Simulation summary

compound	symmetry	theory	result
Ba₂In₂Sn	C2/m, #12	r2SCAN	unscreened intraband plasma energy 2.07 eV; minimum unscreened plasma energy over polarizations 1.06 eV; lowest-energy plasmon 9.95 eV; solar absorptivity of the opaque material 53 %; visible light transmittance of a 10 nm film 31 %; width of the hyperbolic region 0.16 eV
PaSc₂Os₃	P3̄m1, #164	r2SCAN	unscreened intraband plasma energy 5.06 eV; minimum unscreened plasma energy over polarizations 4.91 eV; lowest-energy plasmon 13.48 eV; solar absorptivity of the opaque material 44 %; visible light transmittance of a 10 nm film 17 %; width of the hyperbolic region 0.00 eV
HfGe	Pnma, #62	r2SCAN	unscreened intraband plasma energy 2.66 eV; minimum unscreened plasma energy over polarizations 2.53 eV; lowest-energy plasmon 18.79 eV; solar absorptivity of the opaque material 45 %; visible light transmittance of a 10 nm film 25 %; width of the hyperbolic region 0.00 eV
Ni₅GeAs₂	Immm, #71	r2SCAN	unscreened intraband plasma energy 4.00 eV; minimum unscreened plasma energy over polarizations 3.40 eV; lowest-energy plasmon 19.23 eV; localised surface plasmon Q factor (−ε1/ε2) for 633 nm light 0.36; solar absorptivity of the opaque material 38 %; visible light transmittance of a 10 nm film 30 %
Tb₄Ir₇Ge₆	Im3̄m, #229	r2SCAN	unscreened intraband plasma energy 2.47 eV; lowest-energy plasmon 17.37 eV; solar absorptivity of the opaque material 53 %; visible light transmittance of a 10 nm film 16 %; interband ε2 averaged over 800–2500 nm 13
Pt₃Ga	P4/mbm, #127	r2SCAN	unscreened intraband plasma energy 3.60 eV; minimum unscreened plasma energy over polarizations 3.19 eV; solar absorptivity of the opaque material 40 %; visible light transmittance of a 10 nm film 13 %; width of the hyperbolic region 0.00 eV; interband ε2 averaged over 800–2500 nm 38
NiCo2Se6	C2/m	r2SCAN+rVV10	unscreened intraband plasma energy 2.97 eV; minimum unscreened plasma energy over polarizations 1.91 eV; lowest-energy plasmon 21.00 eV; solar absorptivity of the opaque material 49 %; visible light transmittance of a 10 nm film 27 %; width of the hyperbolic region 0.00 eV
ZrZn2Ge	I4/mmm	r2SCAN	unscreened intraband plasma energy 4.24 eV; minimum unscreened plasma energy over polarizations 3.41 eV; lowest-energy plasmon 15.44 eV; solar absorptivity of the opaque material 44 %; visible light transmittance of a 10 nm film 17 %; width of the hyperbolic region 0.00 eV
Sr₆Sb₃O₂	I4/mmm, #139	r2SCAN+rVV10	unscreened intraband plasma energy 1.85 eV; minimum unscreened plasma energy over polarizations 1.12 eV; lowest-energy plasmon 1.17 eV; width Δ(ħω) of the transparency band above the plasmon 1.07 eV; solar absorptivity of the opaque material 75 %; visible light transmittance of a 10 nm film 82 %
SrY2Si6	P6/mmm	r2SCAN	unscreened intraband plasma energy 5.61 eV; minimum unscreened plasma energy over polarizations 4.01 eV; lowest-energy plasmon 15.00 eV; localised surface plasmon Q factor (−ε1/ε2) for 633 nm light 1.0; solar absorptivity of the opaque material 30 %; visible light transmittance of a 10 nm film 27 %
La₂NiAg₃	Pmm2, #25	r2SCAN	unscreened intraband plasma energy 3.97 eV; minimum unscreened plasma energy over polarizations 3.58 eV; lowest-energy plasmon 10.40 eV; localised surface plasmon Q factor (−ε1/ε2) for 633 nm light 0.40; solar absorptivity of the opaque material 38 %; visible light transmittance of a 10 nm film 32 %
HfPtAl	P6̄2m, #189	r2SCAN	unscreened intraband plasma energy 3.48 eV; minimum unscreened plasma energy over polarizations 2.57 eV; lowest-energy plasmon 17.81 eV; solar absorptivity of the opaque material 44 %; visible light transmittance of a 10 nm film 22 %; width of the hyperbolic region 0.00 eV
NiAgSb₄	P2₁/c, #14	r2SCAN	unscreened intraband plasma energy 4.23 eV; minimum unscreened plasma energy over polarizations 4.15 eV; lowest-energy plasmon 15.83 eV; localised surface plasmon Q factor (−ε1/ε2) for 633 nm light 0.29; solar absorptivity of the opaque material 32 %; visible light transmittance of a 10 nm film 14 %
CaPd₇Sb₂	I4/mmm, #139	r2SCAN	unscreened intraband plasma energy 4.38 eV; minimum unscreened plasma energy over polarizations 4.23 eV; localised surface plasmon Q factor (−ε1/ε2) for 633 nm light 0.20; solar absorptivity of the opaque material 41 %; visible light transmittance of a 10 nm film 26 %; width of the hyperbolic region 0.00 eV
SrAgAu₂Zn	I4̄m2, #119	r2SCAN	unscreened intraband plasma energy 5.52 eV; minimum unscreened plasma energy over polarizations 5.41 eV; lowest-energy plasmon 7.40 eV; localised surface plasmon Q factor (−ε1/ε2) for 633 nm light 1.4; solar absorptivity of the opaque material 29 %; visible light transmittance of a 10 nm film 38 %
SrPtSn₂Si	I4mm, #107	r2SCAN	unscreened intraband plasma energy 4.13 eV; minimum unscreened plasma energy over polarizations 4.01 eV; lowest-energy plasmon 13.30 eV; solar absorptivity of the opaque material 42 %; visible light transmittance of a 10 nm film 21 %; width of the hyperbolic region 0.00 eV